Simulation summary

AlLiMnO₄ (Imma); r²SCAN+U; energy above hull: 0.0 meV/atom; density: 3.91 g/cm³
Co₇Ga₂Y₃ (R3̄m); r2SCAN; states at the Fermi level: 0.60 per eV per atom
Zn8SSe7 (P3m1), neutral Se vacancy (site 1 of 7), 48-atom cell; HSE06; calculated widest gap near the Fermi level: 2.386 eV; calculated gap between filled and empty levels: 2.386 eV
Al₆MgZn (Amm2); r2SCAN; shear modulus: 35.6 GPa; Young's modulus: 93.2 GPa; Poisson ratio: 0.31; density: 3.17 g/cm³; hydrostatic bulk modulus: 80.6 GPa; universal anisotropy index: 0.23
Ge₂PtY₂ (C2/m); r2SCAN; plasma frequency: 2.68 eV; rms Fermi velocity: 3.24 ×10⁵ m/s; resistivity times mean free path: 26.0 ×10⁻¹⁶ Ω m²; lowest plasma frequency: 2.31 eV; highest plasma frequency: 2.92 eV; resistivity times mean free path along best axis: 22.6 ×10⁻¹⁶ Ω m²
Al₇Mg₃Pt₄ (C2/m); r2SCAN; states at the Fermi level per eV per atom of its element (Pt 5d): 0.19; states at the Fermi level per eV per atom of its element (Al 3p): 0.35
cobalt(II) bromide (P3̄m1); vdW-DF3-opt2; volume: 23.2 Å³/atom
Fd-3m PrPt2(111) on P-3m1 BaMg2Sb2(10-11), fit 2; r²SCAN+rVV10; shortest distance across: 2.61 Å; interface dipole: 0.641 eV
Ca₂NiZn (Amm2); r2SCAN; absorption of a small sphere in water (400 to 700 nm): 24 μm²/μm³; absorption of a small sphere in water (700 to 1350 nm): 6.7 μm²/μm³
LiMg₄O₁₂V₃ (I4̄2d); r2SCAN; gap slope with pressure: 1.5 meV/GPa; calculated gap slope with log volume: -0.17 eV; calculated least direct gap slope with log volume: -0.08 eV; hydrostatic bulk modulus: 112 GPa
BaSc₂Te₄ (Cmcm); HSE06; calculated band gap: 0.83 eV
CoGa4Al (I4/mcm); r2SCAN; field gradient Vzz (Co): -0.59 ×10²¹ V/m²; field gradient's asymmetry (Co): 0.00; quadrupole coupling size (Co): 6.01 MHz; highest NQR line (Co): 1.29 MHz; field gradient Vzz (Ga): 5.29 ×10²¹ V/m²; field gradient's asymmetry (Ga): 0.74